r2SCAN meta-GGA gives Y2HfIr4Si3 (space group P-4m2) a G of 66.6 GPa, an elastic modulus (E) of 178 GPa, a Poisson's coefficient ν of 0.34, a theoretical density of 11.4 g/cm3, a bulk modulus of 182 GPa and a universal anisotropy factor AU of 0.35. r2SCAN meta-GGA predicts that MgGdPtGe2 (space group I-4m2) has a minimum optical phonon frequency ω_min at the Γ point (imaginary modes negative) of 73.14 cm^-1. r²SCAN+rVV10 with HSE06 band edges gives Ba on K's site in K3Na2SnP3 (space group Cmce) (site 8f at 0 0.24 0.18, in the growth that favours it most) (remark: further charges may be stable) a formation energy in the +1 charge state with the Fermi level at the valence band maximum of -0.81 eV. MACE-MPA-0 (machine-learned potential) gives CuPSe (space group Pmn2_1) a minimum optical phonon frequency ω_min at the Γ point (imaginary modes negative) of 75.48 cm^-1. r2SCAN meta-GGA gives BaCuIn2Sn (space group I4mm) a bulk elastic modulus of 50 GPa. HSE06 hybrid DFT predicts that TaCu2In (space group Fm-3m) (on the lattice of TaOs2In) has a minimum optical phonon frequency ω_min at the Γ point (imaginary modes negative) of 126.7 cm^-1. r²SCAN+rVV10 gives P42/mnm MnF2(100) on Pm-3m CsAu(110) an ideal work of separation (W_sep) of 0.50 J m-2, a shortest interatomic distance across the interface of 2.72 angstrom and an interface dipole (ID) of 1.81 eV. r2SCAN meta-GGA gives In3Ga2P3As2 (space group Imm2) ((001) biaxial strain, ε = +1%) a minimum optical phonon frequency ω_min at the Γ point (imaginary modes negative) of 52.30 cm^-1. r²SCAN + SOC gives electrons in Ba2P2TeO9 (space group P-1) a S (900 K, doping 1e+18 cm⁻³) of -689 μV/K, a S (900 K, doping 1e+19 cm⁻³) of -491 μV/K, a S (900 K, doping 1e+20 cm⁻³) of -292 μV/K and a S (900 K, doping 1e+21 cm⁻³) of -86 μV/K. r²SCAN+rVV10 gives Ba2LaInS5 (space group Cmc21) (at 300 K) a lattice thermal conductivity along the a axis within a single 100 nm grain of 2.0 W m⁻¹ K⁻¹, a κL ∥ b (within one 100 nm grain) of 0.53 W m⁻¹ K⁻¹ and an intragranular κ_lat along the c axis (grain size 100 nm) of 0.74 W m⁻¹ K⁻¹. r²SCAN with HSE06 band edges predicts that Se_{i} in Cu2HfSe3 (space group C2/m) (growth conditions giving the lowest defect formation energy) (remark: further charges may be stable) has a defect formation energy E^f for a mid-gap Fermi level of 2.14 eV. r²SCAN+rVV10 with HSE06 band edges predicts that v_{Pd} in palladium selenite (space group P2_1/m) (remark: further charges may be stable) has a number of unpaired electrons in the -1 charge state of 1 and a number of unpaired electrons in the -2 charge state of 0.00. r2SCAN meta-GGA predicts that Co2GaSe4 (space group Fd-3m) has a cobalt site moment of 0.64 Bohr magnetons, a gallium site moment of 0.03 Bohr magnetons and a selenium site moment of -0.06 Bohr magnetons. r²SCAN+rVV10 gives a-Se-As-Sn (16 at.% As and 13 at.% Sn, balance Se) (remark: a learned potential made the glass) a mean Born effective charge (BEC) on arsenic atoms of 1.76 e, a mean Born effective charge (BEC) on selenium atoms of -0.97 e and a mean Born effective charge (BEC) on tin atoms of 3.09 e. r2SCAN meta-GGA gives Nb2Rh9Cu (space group P4/mmm) a 400–700 nm absorption cross section per volume of a sphere in water in the small-particle limit of 7.6 μm²/μm³ and a 700–1350 nm absorption cross section per volume of a sphere in water in the small-particle limit of 2.7 μm²/μm³. r2SCAN meta-GGA predicts that Tl2AgRhF6 (space group Fm-3m) has a principal component of the electric field gradient at the thallium site of 0.00 ×10²¹ V/m², a principal component of the electric field gradient at the silver site of 0.00 ×10²¹ V/m², a principal component of the electric field gradient at the rhodium site of 0.00 ×10²¹ V/m², a principal component of the electric field gradient at the fluorine site of 15.1 ×10²¹ V/m² and an EFG asymmetry parameter η at the F site of 0.00. r2SCAN meta-GGA predicts that Zr2AuGe2 (space group P4/mbm) has an average Bader charge of Zr of 1.48 e, an average Bader charge of Au of -1.05 e and an average Bader charge of Ge of -0.96 e. HSE06 hybrid DFT predicts that neutral v_{Ga} in In3Ga2As3Sb2 (space group I-4m2) (relative to the pure elements, supercell of 30 atoms) (remark: doubtful: it includes the strain energy of another functional's geometry) has an E_f of 3.35 eV. r²SCAN+rVV10 gives Ba2Cd2O2TeSe (space group P3m1) an avg. on-site spring constant k of Ba of 86 N/m, an avg. on-site spring constant k of Cd of 111 N/m, an avg. on-site spring constant k of O of 108 N/m, an avg. on-site spring constant k of Te of 98 N/m and an avg. on-site spring constant k of Se of 89 N/m. r2SCAN meta-GGA gives WAg2Ni (space group P4/mmm) a minimum optical phonon frequency ω_min at the Γ point (imaginary modes negative) of 51.70 cm^-1. r2SCAN meta-GGA gives Ca2IrCuN (space group P4/mmm) a Bader volume averaged over Ca sites of 13.4 Å^3, a Bader volume averaged over Ir sites of 26.9 Å^3, a Bader volume averaged over Cu sites of 27.5 Å^3 and a Bader volume averaged over N sites of 11.7 Å^3. r2SCAN meta-GGA gives Rb4PbO4 (space group P-1) (for T = 300 K) a frequency at 50% cumulative lattice thermal conductivity for 100 nm grains of 29 cm^-1 and a frequency at 90% cumulative lattice thermal conductivity for 100 nm grains of 95 cm^-1. MS2 gives HfZr2N3 (space group P-6m2) an average DOS within approximately ±0.4 eV of the Fermi level of 0.257 states/eV per atom. r²SCAN+rVV10 gives BiSb2 (space group Cm) a Bader volume averaged over Bi sites of 32.0 Å^3 and a Bader volume averaged over Sb sites of 32.6 Å^3. r2SCAN meta-GGA predicts that triiron silicide (space group Fm-3m) has a magnetization M of 1.64 μB/atom. In experiments on it, the saturation moment per atom is 1.15 μB (D0_3, polycrystal, 300 K, MPMS magnetometry). r²SCAN with HSE06 band edges gives V3Si on AlN(0001) (remark: this method failed its lab check) an n-type Schottky barrier height of 1.68 eV and a p-type Schottky barrier height of 3.93 eV. r²SCAN+rVV10 predicts that phosphorus pentabromide (space group Pbcm) has a density of states effective mass of holes of 4.6 m₀, a NV (300 K) of 2.5e+20 per cm³ and an E(VB) − E(VB−1) of 0.00 eV. r²SCAN+rVV10 with HSE06 band edges predicts that F_{S} in Cd4TeSe2S (space group I-42m) (remark: further charges may be stable) has a transition level (+/-) above Ev of 1.40 eV and a transition level (+/-) below Ec of 0.16 eV. r²SCAN+rVV10 gives C12H10O2 (space group P-1) a single-crystal elastic constant C45 of 1.9 GPa, a single-crystal elastic constant C46 of 1.9 GPa and a single-crystal elastic constant C56 of 0.2 GPa. r2SCAN meta-GGA gives TlNbV2O8 (space group Pnma) an n-type DOS effective mass of 6.2 m₀, a NC (300 K) of 3.9e+20 per cm³, an energy of the next conduction band above the lowest one of 0.00 eV, a hole effective mass of 7.8 m₀, a density of states effective mass of holes of 9.9 m₀ and a NV (300 K) of 7.9e+20 per cm³. r2SCAN meta-GGA gives Sr(SCN)2 (space group C2/c) an rms displacement of Sr along the a axis at 298 K of 0.127 angstrom, a b-axis RMS displacement of Sr at 298 K of 0.111 angstrom, a square root of the c-axis mean-square displacement (MSD) of Sr at 298 K of 0.114 angstrom, an rms displacement of C along the a axis at 298 K of 0.135 angstrom, a b-axis RMS displacement of C at 298 K of 0.119 angstrom and a square root of the c-axis mean-square displacement (MSD) of C at 298 K of 0.128 angstrom. r²SCAN+rVV10 shifted to the HSE06 gap predicts that Ba(H2S)(SH)2 (space group Pmc21) has a direct absorption onset at α = 1 μm⁻¹ of 4.96 eV, a calculated absorption onset relative to the band gap of 0.10 eV, a direct absorption onset at α = 10 μm⁻¹ of 5.34 eV, a direct absorption coefficient at 589 nm of 0.00 per μm and an ideal solar cell efficiency for a 0.5 μm thick absorber with direct absorption only of 0.0 %.